{"formula": "orthorhombic ordered Mg₁.₅Zn₀.₅Pt", "sg": "Pnma, #62", "xc": "r2SCAN", "cell volume V [Å³]": 403.0, "number of atoms in the cell": 24}
{"formula": "orthorhombic Cd3 Pb1 Se2 Te2", "sg": "Amm2, #38", "xc": "PET-MAD-S 1.6 (machine-learned potential)", "volume of the unit cell [Å³]": 523.0, "number of atoms in the cell": 16, "volume per atom [Å³]": 32.69}
{"formula": "trigonal Nb2 O1 Se3", "sg": "P3m1, #156", "xc": "rVV10", "volume of the unit cell (6 atoms) [Å³]": 119.3, "volume per atom [Å³]": 19.88}
{"formula": "antiperovskite Sc₃InN", "xc": "PBE", "conventional cell volume [Å³]": 89.22, "number of atoms in the cell": 5}
{"formula": "rhombohedral Cr1 H6 Na3", "sg": "R3̄, #148", "xc": "PBEsol", "unit cell volume (hexagonal axes, 30 atoms) [Å³]": 332.9}
{"formula": "rhombohedral Mg1 O2 Zn1", "sg": "R3m, #160", "xc": "SevenNet-0 (machine-learned potential)", "cell volume V (hexagonal axes) [Å³]": 296.4, "number of formula units Z": 6}
{"formula": "MnO", "sg": "Cmc21", "xc": "HSE06", "cell volume [Å³]": 524.4, "number of formula units Z": 20}
{"formula": "double perovskite Ca₃WO₆", "xc": "r2SCAN", "unit cell volume (20 atoms) [Å³]": 256.4, "volume per atom [Å³]": 12.82}
{"formula": "rhombohedral B7 H3 O9", "sg": "R3, #146", "xc": "PBE", "volume of the conventional unit cell (hexagonal axes) [Å³]": 1563, "number of formula units Z": 3}
{"formula": "orthorhombic B1 Co2 Y6", "sg": "Immm, #71", "xc": "PBEsol", "volume of the unit cell [Å³]": 791.6, "number of formula units Z": 4}
{"formula": "orthorhombic C3 Ge1 Pb3 Sn1", "sg": "Pmm2, #25", "xc": "rVV10", "cell volume (8 atoms) [Å³]": 177.8}
{"formula": "trigonal Hf1 S6 V1 Zr1", "sg": "P3m1, #156", "xc": "MACE-MPA-0+D3(BJ) (machine-learned potential)", "unit cell volume (9 atoms) [Å³]": 180.5}
{"formula": "triclinic C₇H₈O₂S", "sg": "P1̄, #2", "xc": "r2SCAN+rVV10", "cell volume V [Å³]": 336.6, "number of formula units Z": 2}
{"formula": "rhombohedral Li2 Mo1 O6 Ti1", "sg": "R3, #146", "xc": "PBEsol", "unit-cell volume (hexagonal axes) [Å³]": 299.1, "number of formula units Z": 3, "volume per atom [Å³]": 9.968}
{"formula": "tetragonal Ga1 Hf1 Ni6", "sg": "P4/mmm, #123", "xc": "r2SCAN", "unit cell volume [Å³]": 94.48, "number of atoms in the cell": 8}
{"formula": "hexagonal Au1 Ba4 Ir2 Zn1", "sg": "P6̄m2, #187", "xc": "SevenNet-0 (machine-learned potential)", "volume of the conventional unit cell [Å³]": 315.3, "number of formula units Z": 1}